Calculated properties

According to r²SCAN+rVV10, C$_{18}$H$_{10}$Cl$_{2}$CuN$_{4}$ (P$\bar{1}$) has an average Bader volume per Cu atom of 11.6 Å³, an average Bader volume per C atom of 9.6 Å³, an average Bader volume per N atom of 14.4 Å³, an average Bader volume per H atom of 6.5 Å³ and an average Bader volume per Cl atom of 29.1 Å³. At the r2SCAN meta-GGA level, Au$_{2}$Pd$_{7}$ (P$\bar{3}$1m) shows a shear modulus μ of 49.9 GPa, a tensile modulus of 137 GPa, a negative ratio of transverse to axial strain of 0.37, a density of 13.5 g cm⁻³, a bulk modulus (K) of 177 GPa and an elastic anisotropy index Aᵁ of 1.1. According to r2SCAN meta-GGA, AlZn$_{2}$CuTe$_{4}$ (I$\bar{4}$2m) has a theoretical band gap of 1.64 eV. According to r2SCAN meta-GGA, CuAuSn3 (P-1) has a spectral width of the hyperbolic regime of 0.00 eV and a mean imaginary part of the interband dielectric function from 800 to 2500 nm of 74. According to r²SCAN+D3(BJ), C2N2S2Se (Pnma) has an orientationally averaged effective hole mass (harmonic average) of 2.256 mₑ. According to r2SCAN meta-GGA, ordered IrSn$_{0.75}$Ge$_{0.25}$ (Pm) has a plasma frequency ω$_{p}$ of 5.48 eV, an rms Fermi velocity ⟨v_F²⟩^(1/2) of 7.78 ×10⁵ m/s, a product of electrical resistivity ρ and carrier mean free path λ of 13.3 ×10⁻¹⁶ Ω m², a lowest plasma frequency ω$_{p}$ of 4.04 eV, a maximum plasma frequency of 6.29 eV and a ρ$_{0λ}$ along the best axis of 10.4 ×10⁻¹⁶ Ω m². According to r²SCAN+rVV10, Pb6LaO7Cl (C2/m) has a layer exfoliation energy of 22.1 meV/Å^2, an energy cost per atom of exfoliating a layer of 55 meV atom⁻¹, an ionization potential of the 2D sheet of 4.62 eV and an electron affinity of the monolayer of 1.96 eV. At the r2SCAN meta-GGA level, GaIr$_{2}$Nb$_{2}$Sb (I$\bar{4}$2d) (temp. 300 K) shows a 50% thermal conductivity accumulation frequency of 66 cm⁻¹ and a 90% thermal conductivity accumulation frequency of 144 cm⁻¹. According to r2SCAN meta-GGA, Al$_{2}$Os$_{3}$Si$_{3}$ (P$\bar{1}$) has a hole effective mass along a direction 20° from [1$\bar{1}$0] of 0.19 mₑ, a m$_{h}$* (11° from c) of 0.38 mₑ and a m* of holes at 15° from the normal to (100) of 0.80 mₑ. At the r2SCAN meta-GGA level, AlAg$_{2}$Sr (Pnma) shows an unscreened Drude plasma energy of 2.88 eV, an unscreened plasma energy (minimum over polarisation directions) of 1.94 eV, a lowest plasmon energy of 8.66 eV, a quasi-static Q$_{LSPR}$ (−ε$_{1}$/ε$_{2}$) at 633 nm of 0.39, a percentage of solar radiation absorbed by an opaque slab of 36 % and a light transmittance τ$_{v}$ of a 10 nm layer of 23 %. At the r2SCAN meta-GGA level, CuPd$_{2}$Sr$_{4}$ (Cm) shows a ΔE$_{f}$ of -0.36 eV per atom. According to r2SCAN meta-GGA, CaLa2S2F4 (I4/mmm) has an occupation n_5d per La atom of 1.4, a DOS-weighted average of E − E$_{VBM}$ over occupied La 5d states of -3.35 eV, an occupation n_4f per La atom of 0.2, a DOS-weighted average of E − E$_{VBM}$ over occupied La 4f states of -2.00 eV, an occupation n_3p per S atom of 4.6 and a DOS-weighted average of E − E$_{VBM}$ over occupied S 3p states of -1.28 eV.